Calculated properties

With HSE06+D3, we obtain for SiSe in Cmc21 an average isotopically pure lattice thermal conductivity at 300 K (BTE, HSE06) of 11.52 W/m-K and a κ_L enhancement of the isotopically pure crystal over natural abundance at 300 K in HSE06 of 3.83 %.